Computed values

monoclinic Ge2Si5As5 [#10] / r²SCAN0 / theoretical direct gap E_g^dir: 2.57 eV / D_calc: 3.74 g cm⁻³ / ΔE vs. competing phases: 31 meV/atom
orthorhombic Sr3Fe2CmO8 [#38] / HSE06 / theoretical direct gap E_g^dir: 1.18 eV / theoretical fundamental gap including spin–orbit effects: 1.00 eV
monoclinic Au2F5 [#15] / r2SCAN / distance to the convex hull: 80 meV/atom / cohesive energy (E_coh): 2.64 eV atom⁻¹ / D_calc: 7.39 g cm⁻³ / formation enthalpy with spin-orbit coupling: -1.053 eV atom⁻¹
ErS contact to diamond(110) / r²SCAN with HSE06 band edges (remark: this method failed its lab check; 4f levels left out) / Schottky barrier to the conduction band: 4.21 eV / Schottky barrier to the valence band: 1.09 eV
monoclinic RhNiSr2O6 [#14] / r²SCAN+U / distance to the convex hull: 0.0 meV/atom / D_calc: 5.98 g cm⁻³
orthorhombic InZnON [#26], at T = 600 K / r2SCAN / lattice component of thermal conductivity (κ_l): 7.4 W/mK / lattice thermal conductivity κ_pure of isotopically pure material: 7.4 W/mK / lattice contribution to the thermal conductivity with 100 nm grains: 4.5 W/mK / lattice contribution to the thermal diffusivity: 2.6 mm²/s / constant-volume heat capacity: 2.81 MJ/(m³ K) / heat-capacity-weighted anharmonic linewidth (% of frequency): 4.1
trigonal PtCaTeO6 [#163] / r²SCAN shifted to the HSE06 gap / RI (long-wavelength limit): 2.04 / clamped-ion dielectric permittivity ε(∞): 4.16 / n(589 nm): 2.09 / Δn(λ → ∞): 0.184 / optical birefringence at 589 nm: 0.208 / V-number: 28
orthorhombic AlIn3NP3 [#38] / GFN1-xTB (tight binding) / cell volume per atom: 22.5 Å³/atom
Pt7Ag5 [C2/m] / r²SCAN+SOC / theoretical bandgap: 0.00 eV
tetragonal Ga5PAs4 [#82] / HSE06 / lattice parameter a: 8.914 Å / c: 5.638 Å / D_calc: 5.036 g cm⁻³ / average nearest-neighbour interatomic distance: 2.417 Å
monoclinic Sn3Ba2O8 [#12], K_Ba defect / r²SCAN with HSE06 band edges / acceptor ionization energy (0/-): 1.16 eV / transition level ε(0/-) measured down from the CBM: 2.70 eV
tetragonal TiFeLa2PN3 [#129], double counting: fixed, bands: pbesol, kelvin: 600 / PBEsol+DMFT at 600 K with a fixed double counting / relative DMFT spectral weight of the magnetic ions at the poorer gap edge (taken as 0 for no gap or a gap set by a wide band): 0.00 %
monolayer phosphorene on Ag(111) / r²SCAN+rVV10 / rigid work of separation: 0.863 J m-2 / height of the monolayer above the substrate surface: 2.69 Å / WF of the contact: 4.65 eV / VL shift on addition of the two-dimensional layer: -0.0501 eV
Nb(110) contact to Lu2O3(110) / r²SCAN+rVV10 with HSE06 band edges (remark: this method failed a lab check: a barrier's change between two metals on one substrate) / Schottky barrier to the conduction band: 1.42 eV / Schottky barrier to the valence band: 4.30 eV
tetragonal ZnAu2SiS4 [#82] / DD-RSH-CAM / theoretical min. direct gap: 1.889 eV
monoclinic AgTeSe3 [#12] / r²SCAN+rVV10 / Fermi-level DOS projected onto Ag 4d orbitals (per eV per Ag atom): 0.084 / Fermi-level DOS projected onto Te 5s orbitals (per eV per Te atom): 0.017 / Fermi-level DOS projected onto Te 5p orbitals (per eV per Te atom): 0.21 / Fermi-level DOS projected onto Se 4p orbitals (per eV per Se atom): 0.30
chalcopyrite ZnGeP2 [I-42d], (110) surface / HSE06, as a correction to r²SCAN+rVV10 / ionization energy of the lowest-energy surface (HSE06): 5.66 eV / surface EA (HSE06): 3.78 eV [experimental value: ZnGeP2 (I-42d): surface electron affinity = 3.5 eV]
CaAg(SeO4)2 [C2/m] / r2SCAN / VB1–VB2 splitting in the spin channel of the VBM: 0.05 eV
AgInSe2(110)/ZnSnAs2(110) heterojunction / r²SCAN+rVV10 (remark: not checked against measurements) / valence-band edge of the film above that of the substrate: -0.44 eV / conduction-band edge of the film above that of the substrate: -0.38 eV
rhombohedral BiTlS2 [#166], Pb_Bi defect, optimal growth conditions for forming the defect / r²SCAN+rVV10 with HSE06 band edges / midgap formation energy: -0.13 eV
monoclinic Zn11AuHf [#12] / r2SCAN / V_zz(Hf): -3.20 ×10²¹ V/m² / Hf quadrupolar coupling constant C_Q (absolute value): 261 MHz / highest Hf NQR frequency: 54.1 MHz
monoclinic ZrGaF5 [#15] / r²SCAN shifted to the HSE06 gap / direct absorption onset at α = 1 μm⁻¹: 5.08 eV / theoretical excess of the optical onset over the energy gap: 0.52 eV / direct absorption onset at α = 10 μm⁻¹: 5.35 eV / direct contribution to the absorption coefficient at 589 nm: 0.00 per μm / ideal PCE at 0.5 μm absorber thickness (direct transitions only): 0.0 %
orthorhombic Zr2CdTeO8 [#65] / r²SCAN shifted to the HSE06 gap / real part of the refractive index for E ∥ a at 589 nm: 2.02 / refractive index along the b axis at 589 nm: 1.99 / refractive index for 589 nm light polarised parallel to the c-axis: 2.10
orthorhombic PaBa2LiS5 [#36] / r²SCAN+rVV10 / Ba 5p orbital occupancy per atom: 6.0 / band center ε_5p − E_VBM of occupied Ba states: -11.71 eV / Pa 6d orbital occupancy per atom: 2.8 / Pa 5f orbital occupancy per atom: 1.7 / band center ε_5f − E_VBM of occupied Pa states: -1.33 eV / S 3p orbital occupancy per atom: 4.9
(11-1) monoclinic GaCuSeS surface [#9], S-terminated, with Ga beneath, from the bulk band edges / r2SCAN / surface electron affinity χ: 4.39 eV
hexagonal In3AgPdIrY3 [#174] / r2SCAN / ε″ (interband, 3 eV): 14 / ε″ (interband, 5 eV): 6.2
tetragonal FeRu2Si [#123] / r2SCAN / enthalpy of formation: -0.42 eV atom⁻¹
tetragonal AlHf4P [#124], spin-orbit: if heavy / the Boltzmann equation for a metal (on r²SCAN's electron-phonon coupling, with PBEsol's spin-orbit correction) / phonon-limited electrical resistivity at 300 K: 36.16 micro-ohm cm / ρ_ph(300 K) along the best-conducting direction (r2SCAN, SOC-corrected where applicable): 22.73 micro-ohm cm / ratio of worst-direction to best-direction resistivity in r2SCAN, after any SOC correction: 2.26 / electron mean free path λ at 300 K (r2SCAN, with any SOC correction): 7.3 nm / τ_Drude (300 K, r2SCAN, SOC-corrected where applicable): 13.4 fs / ρ(300 K) for 8 nm × 8 nm wire (r2SCAN, SOC-corrected where applicable): 31.2 micro-ohm cm
hexagonal Nb3Bi2Se6 [#193] / r²SCAN+rVV10 / ε″ (interband, 0.5 eV): 7.3 / ε″ (interband, 0.75 eV): 5.7 / ε″ (interband, 1 eV): 10 / ε″ (interband, 1.25 eV): 9.0 / ε″ (interband, 1.5 eV): 12 / ε″ (interband, 2 eV): 11
LaAu2InSi [P4/nmm] / r2SCAN / enthalpy of formation: -0.74 eV atom⁻¹
PdSnSb [F-43m], on the lattice of NiSnSb / sX-LDA / theoretical bandgap: 0.00 eV
cubic In2AgNa3 [#227] / r2SCAN / bulk modulus B: 25 GPa